{"compound": "ZrMn6Ge5Sb", "space_group": "P-6m2, no. 187", "method": "r2SCAN", "largest sphere-integrated spin magnetisation [Bohr magnetons]": 2.58, "energy change from the most favourable altermagnetic order to the most favourable competing order [meV per magnetic atom]": -23}
{"compound": "Zn2MnSiO6", "space_group": "P2_1, no. 4", "method": "HSE06", "calculated band gap E_g [eV]": 2.63}
{"compound": "Zr2TiGa2", "space_group": "Immm, no. 71", "method": "r2SCAN", "ΔH_f [eV per atom]": -0.55}
{"compound": "rock-salt lanthanum monosulphide", "method": "r2SCAN+rVV10", "bare intraband plasma frequency ħω_p [eV]": 5.89, "energy of the lowest plasmon mode [eV]": 11.83, "−Re(ε)/Im(ε) at a wavelength of 633 nm": 1.7, "solar-weighted absorptance of an optically thick sample [%]": 36, "visible light transmittance of a 10 nm film [%]": 79, "average interband contribution to Im(ε) in the 800–2500 nm range": 3.5}
{"compound": "BiScS2", "space_group": "P1, no. 1", "method": "r2SCAN+rVV10", "potential-well depth of the polar phase (upper limit) [meV atom⁻¹]": -12.9, "energy difference ΔE (non-polar reference minus polar structure) [meV atom⁻¹]": -12.9}
{"compound": "Na3LaCe2S6", "space_group": "C2/m, no. 12", "method": "r2SCAN+rVV10", "conduction-band effective mass [m_0]": 1.40}
{"compound": "Pt2SnSb3", "space_group": "Pm, no. 6", "system": "Pb incorporated on the Sb sublattice (PbSb) (site 3 of 3), 8.33% Pb doping", "method": "PBEsol", "electronic DOS in a window of about ±0.4 eV centered on the Fermi energy [states/eV per atom]": 0.294}
{"compound": "VCu2", "space_group": "I4/mmm", "method": "r2SCAN", "d_NN(Cu–Cu) [angstrom]": 2.52, "d_NN(V–V) [angstrom]": 2.57}